According to r²SCAN, MnPt3Sb8 in R-3 has a log moment slope with log volume of 1.27 and a hydrostatic bulk modulus of 96.5 GPa. According to r2SCAN+rVV10, niobium disulfide in P6_3mc has a log moment slope with log volume of 0.89 and a hydrostatic bulk modulus of 37.3 GPa. Experimentally, NbS2 (phase not stated) has a bulk modulus of 57 GPa. According to r²SCAN, TiRh2Al3 in P4/mmm has a log moment slope with log volume of 6.13 and a hydrostatic bulk modulus of 160 GPa. According to r²SCAN, TaMnCo in Imma has a log moment slope with log volume of 1.91 and a hydrostatic bulk modulus of 186 GPa. At the r2SCAN+U level, MnHf4(PO4)6 in R-3 shows a log moment slope with log volume of 0.00 and a hydrostatic bulk modulus of 101 GPa. At the r²SCAN level, MoMnPd4 in P4/mmm shows a log moment slope with log volume of 0.43 and a hydrostatic bulk modulus of 184 GPa. According to r²SCAN, Ba2Ti2Fe2As4O in I4/mmm has a log moment slope with log volume of 0.74 and a hydrostatic bulk modulus of 68.9 GPa. At the r²SCAN level, Fe5Sn in Cmmm shows a log moment slope with log volume of 0.63 and a hydrostatic bulk modulus of 146 GPa. According to r2SCAN+U, YNi7O12 in Im-3 has a log moment slope with log volume of 1.45 and a hydrostatic bulk modulus of 207 GPa. At the r²SCAN level, Cu2NiSiS4 in Fmm2 shows a log moment slope with log volume of 0.45 and a hydrostatic bulk modulus of 87.7 GPa. At the r²SCAN level, Cr3CP in Cmcm shows a log moment slope with log volume of 2.11 and a hydrostatic bulk modulus of 134 GPa. At the r2SCAN+rVV10 level, MnCrTe4 in P2/m shows a log moment slope with log volume of 0.53 and a hydrostatic bulk modulus of 35.4 GPa. According to r2SCAN+rVV10, AgMnIn2Se4 in Fmm2 has a log moment slope with log volume of 0.01 and a hydrostatic bulk modulus of 34.4 GPa. At the r²SCAN level, V10Si6N in P-31m shows a log moment slope with log volume of 6.38 and a hydrostatic bulk modulus of 213 GPa.